formula, space group, theory, remark, result
Li2ZnGeTe4, "I-4, #82", HISS+SOC, -, unit-cell volume (16 atoms) 474.3 Å³
hexagonal-diamond Ge, "P63/mmc, #194", DFT-r2SCAN, -, volume of the conventional unit cell 91.39 Å³; number of atoms in the cell 4
MgLaPd2Zn, "I-4m2, #119", DFT-PBEsol, -, cell volume 197.1 Å³; number of atoms in the cell 10
ScB5N6, P3m1, r2SCAN+D3(BJ)-ATM+SOC, -, conventional cell volume 127.1 Å³; number of formula units Z 1
ScInSi2, "P-3m1, #164", DFT-r2SCAN, -, unit cell volume (Z = 2) 159.1 Å³; volume per atom 19.89 Å³
Al2NbSbO8, Cm, DFT-PBEsol, -, conventional cell volume (24 atoms) 283.4 Å³; volume per atom 11.81 Å³
Tl2SiO5, Pnnm, DFT-r2SCAN, -, unit cell volume (32 atoms) 499.8 Å³
Cu4Hf2Se5S, "Pm, #6", DFT-r2SCAN, -, volume of the unit cell 251.9 Å³; number of formula units Z 1
Cs2AuCuSe2, "C2/m, #12", r2SCAN+D3(BJ)-ATM, -, unit cell volume (12 atoms) 448.2 Å³; volume per atom 37.35 Å³
RbY2TlS4, "P-6m2, #187", PET-OMAD-S (machine-learned potential), -, volume of the conventional unit cell 205.4 Å³; number of formula units Z 1; volume per atom 25.67 Å³
LaThIrC2, I4mm, DFT-r2SCAN, -, volume of the conventional unit cell 188.7 Å³; number of formula units Z 2; volume per atom 18.87 Å³
MnSi2, "P4/mmm, #123", DFT-r2SCAN, -, cell volume 38.37 Å³; number of formula units Z 1; volume per atom 12.79 Å³
LuCoSi, "P4/nmm, #129", SOGGA, -, cell volume V (6 atoms) 94.60 Å³
CaMn2As2, "P-3m1, #164", DFT-PBEsol, not the ground state, cell volume V (Z = 1) 90.36 Å³; volume per atom 18.07 Å³
ScCr2B6, "P6/mmm, #191", SevenNet-l3i5 (machine-learned potential), -, cell volume (Z = 2) 148.7 Å³
CdZnSeTe, "Cc, #9", Stillinger-Weber (force field), -, unit cell volume 447.8 Å³; number of atoms in the cell 16